- TiSn2O6 in P42/mnm: DFT (r2SCAN) Ti phonon band center 294 cm-1, Sn phonon band center 209 cm-1, O phonon band center 457 cm-1
- Ni9GaSb2 in P4/mmm: DFT (r2SCAN) dNN(Ni–Ga) 2.50 Å, shortest Ni–Ni distance 2.50 Å, dNN(Ni–Sb) 2.58 Å